Task: estimate the r2SCAN+U result for Co3Mn3V2O16 (space group P1).
Answer: mean Bader charge (Co) 1.58 e, mean Bader charge (Mn) 1.99 e, mean Bader charge (V) 2.37 e and mean Bader charge (O) -0.97 e

Task: estimate the DFT (r2SCAN) result for TiPd4 (space group I4/m).
Answer: mean Bader charge (Ti) 1.58 e and mean Bader charge (Pd) -0.40 e

Q: What does DFT (r2SCAN) give for monoclinic Sc5HfN4 (space group No. 12)?
A: The phonon-limited resistivity at 300 K is 34.5 μΩ cm.

Q: What does DFT (r2SCAN) give for orthorhombic La3Pd4 (space group No. 63)?
A: The calculated band gap is 0.00 eV.

Task: estimate the MACE-MPA-0 (machine-learned potential) result for hexagonal MoSiB4 (space group No. 191) (remark: without LO-TO splitting).
Answer: top optical phonon 760 cm-1

Task: estimate the RPBE result for the (11-22) surface of Ni2InSb (space group P-6m2).
Answer: adsorption energy of H by RPBE -0.15 eV

Q: What does DFT (r2SCAN) give for Si→B substitution at the TiC(111)∥4H-SiC(000-1) interface (areal density 0.76 × 10¹⁴ cm⁻²) (remark: an idealized interface; this method failed its lab check on Si and Ge)?
A: The shift of the electron barrier (doped less clean) is 0.17 eV.

Q: What does PET-OMat-S (machine-learned potential) give for orthorhombic WPdNi (space group No. 63)?
A: The shear modulus (Hill average) is 83.41 GPa, the Young's modulus (Hill average) is 223.9 GPa, the Poisson's ratio (Hill average) is 0.342, the longitudinal speed of sound in a polycrystal is 4.986 km/s, the transverse speed of sound in a polycrystal is 2.441 km/s and the elastic Debye temperature is 340.3 K.